{"compound": "CaFe2O4", "space_group": "#63", "system": "at 300 kelvin", "method": "r2SCAN+U", "frequency below which heat is carried in 100 nm grains (50%) [cm-1]": 118, "frequency below which heat is carried in 100 nm grains (90%) [cm-1]": 299}